Calculated properties

Within r²SCAN, Co5Zn (#189) is found to have a R(450 nm) of 62 %, a R(550 nm) of 67 %, a R(633 nm) of 69 % and a R(650 nm) of 69 %.
RuP (Pnma) was studied in SG4, where its N(E) within ~0.4 eV of E_F equals 0.474 states/eV per atom.